{"formula": "Li7Pb2", "sg": "P-3m1", "xc": "r²SCAN", "permittivity at 633 nm (ε1)": -5.9, "permittivity at 633 nm (ε2)": 13}
{"formula": "Ta2OsB2", "sg": "P4/mnc", "xc": "r²SCAN", "permittivity at 633 nm (ε1)": 6.9, "permittivity at 633 nm (ε2)": 20}